r2SCAN predicts that NbTiPt6 (P4/mmm, No. 123) has a volume of the conventional unit cell (8 atoms) of 123.3 Å³. r2SCAN predicts that SrAuHg4 (P-6) has a cell volume V of 152.2 Å³, a number of atoms in the cell of 6 and a volume per atom of 25.36 Å³. SevenNet-l3i5+D3(BJ) (machine-learned potential) gives HfAs2O6F2 (P-3m1) a unit-cell volume (Z = 1) of 168.8 Å³. r2SCAN predicts that MnNi3 (R-3m) (remark: doubtful) has a cell volume V (hexagonal axes, 36 atoms) of 403.1 Å³ and a volume per atom of 11.20 Å³. PBEsol predicts that Cs3KPb4O6 (R3, No. 146) has a volume of the unit cell (hexagonal axes) of 1065 Å³, a number of formula units Z of 3 and a volume per atom of 25.35 Å³. PET-MAD-S 1.6 (machine-learned potential) predicts that NbC (P6_3/mmc, No. 194) has a conventional cell volume (4 atoms) of 45.72 Å³. PET-OMat-S (machine-learned potential) gives U2RhIn8 (P4/mmm, No. 123) (remark: not the ground state) a unit cell volume of 264.7 Å³ and a number of atoms in the cell of 11. PBE gives TiFe6Si6 (Cmmm, No. 65) (remark: doubtful) a conventional cell volume (26 atoms) of 316.3 Å³ and a volume per atom of 12.16 Å³.